Computed values

NdCu₆O₈Cl [Fm3̄m]
functional: r2SCAN
energy above the hull (EAH): 27 meV/atom
DOS at the Fermi level: 0.11 per eV per atom
γ_band: 4.3 mJ/(mol K²)
ρ_calc: 5.73 g/cc
net magnetic moment excluding 4f moments: 2 μB per formula unit